First-principles data

r2SCAN gives Al₃Cu₂FeZr₂Hf in Amm2 a magnitude of the Zr quadrupole coupling constant of 20.9 MHz, a highest-frequency Zr NQR line of 6.26 MHz, a zz component of the Fe electric-field-gradient tensor in its principal axis system of 0.47 ×10²¹ V/m², a η of the EFG at Fe of 0.54, a zz component of the Cu electric-field-gradient tensor in its principal axis system of -4.45 ×10²¹ V/m² and a η of the EFG at Cu of 0.30.
r2SCAN gives GaTi₂B₂ in Cmmm a magnitude of the Ga quadrupole coupling constant of 5.35 MHz, a highest-frequency Ga NQR line of 2.96 MHz, a zz component of the B electric-field-gradient tensor in its principal axis system of 0.62 ×10²¹ V/m², a η of the EFG at B of 0.17, a magnitude of the B quadrupole coupling constant of 0.606 MHz and a highest-frequency B NQR line of 0.305 MHz.
r2SCAN predicts that VNiRuGe in I-4m2 has a magnitude of the Ni quadrupole coupling constant of 3.49 MHz, a highest-frequency Ni NQR line of 1.74 MHz, a zz component of the Ru electric-field-gradient tensor in its principal axis system of -0.32 ×10²¹ V/m², a η of the EFG at Ru of 0.00, a magnitude of the Ru quadrupole coupling constant of 3.56 MHz and a highest-frequency Ru NQR line of 1.07 MHz.
r2SCAN+U predicts that Ba2CrF6 in P21/c has a magnitude of the Cr quadrupole coupling constant of 12.4 MHz and a highest-frequency Cr NQR line of 6.28 MHz.
r2SCAN gives Ni₃Sc₂Si in R-3m a magnitude of the Ni quadrupole coupling constant of 4.92 MHz, a highest-frequency Ni NQR line of 2.64 MHz, a zz component of the Si electric-field-gradient tensor in its principal axis system of -0.12 ×10²¹ V/m² and a η of the EFG at Si of 0.00.
r2SCAN predicts that BaLi₂PH in Cmcm has a magnitude of the H quadrupole coupling constant of 0.0075 MHz and a highest-frequency H NQR line of 0.0065 MHz.
r2SCAN predicts that AmKHP₃O₁₀ in P-1 has a magnitude of the H quadrupole coupling constant of 0.160 MHz and a highest-frequency H NQR line of 0.125 MHz.
r2SCAN gives LaSbO in I4/mmm a magnitude of the Sb quadrupole coupling constant of 552 MHz, a highest-frequency Sb NQR line of 165 MHz, a zz component of the O electric-field-gradient tensor in its principal axis system of 0.06 ×10²¹ V/m², a η of the EFG at O of 0.00, a magnitude of the O quadrupole coupling constant of 0.037 MHz and a highest-frequency O NQR line of 0.011 MHz.
r2SCAN gives Ga₃Pt₄TiLa₂ in P-4m2 a magnitude of the Ti quadrupole coupling constant of 5.79 MHz and a highest-frequency Ti NQR line of 1.24 MHz.
r2SCAN+rVV10 gives K2Zn2SbAs in P-6m2 a magnitude of the Sb quadrupole coupling constant of 53.5 MHz, a highest-frequency Sb NQR line of 16.0 MHz, a zz component of the As electric-field-gradient tensor in its principal axis system of -11.6 ×10²¹ V/m², a η of the EFG at As of 0.00, a magnitude of the As quadrupole coupling constant of 87.1 MHz and a highest-frequency As NQR line of 43.6 MHz.
r2SCAN+rVV10 predicts that (C₈H₁₄N₂)Br₂ in P-1 has a magnitude of the Br quadrupole coupling constant of 41.9 MHz and a highest-frequency Br NQR line of 21.2 MHz.
r2SCAN+U predicts that Sr2YCu2MnO7 in Ima2 has a magnitude of the Mn quadrupole coupling constant of 38.7 MHz and a highest-frequency Mn NQR line of 11.1 MHz.